First-principles data

compound, symmetry, method, remark, net magnetic moment per formula unit [μB]
BaCa3As2O, I4mm, r2SCAN+rVV10, -, 0.00
Li2MgSi, P63mc, DFT (LDA), -, 0.00
GeNbSbO5, P1, r2SCAN+rVV10, -, 0.00
K2AlF5, P4/mmm, r2SCAN+rVV10, -, 0.00
RuPt5, P4/mmm, DFT-r2SCAN, -, 0.00
FeSbO4, I4_1md, SCAN+rVV10, "doubtful: a missing or small moment may come from starting with too little spin, or none; other calculations of this phase find no net moment", 3.0
Ti3TaC4, I4/mmm, DFT-r2SCAN, -, 0.00
Y2CS, R-3m, DFT-HSE06, -, 0.00
Ba3Nb8O13, Cmmm, r2SCAN+rVV10, -, 0.00
Ba4MgAg3, Pmm2, DFT-PBEsol, -, 0.00
Li2CoO3, C2/m, r2SCAN+U, -, 0.00
Cs2RbAmF6, R-3m, DFT-r2SCAN, -, 6.0
Cr(NH3)2F3, C2/m, r2SCAN+rVV10, -, 0.00
CoPt2Pd3, R32, DFT-PBEsol, another spin order may be lower, 3.93
TaCo5, Cmmm, DFT-r2SCAN, -, 6.45
NiAlSb, P-3m1, r2SCAN+rVV10, -, 0.00